First-principles data

| Crystal | Space group | Method | Ratio of the second-greatest to the greatest of the three principal plasma energies | Share of sunlight that a flat surface absorbs [%] | Transmittance of daylight through a film 10 nm thick [%] | Plasmonic quality −ε1/ε2 at 633 nm | Reflectance at 633 nm [%] | Contrast of the reflectance between polarisations at 633 nm [points] |
|---|---|---|---|---|---|---|---|---|
| rhombohedral Y3Th2 | R-3m, rhombohedral | r2SCAN | 1 | 30 | 15 | 0.41 | 69 | 3 |